{"compound": "Cs4Sb2O5", "space_group": "Cm, no. 8", "method": "r²SCAN+rVV10", "mean atomic volume [A^3/atom]": 26.4}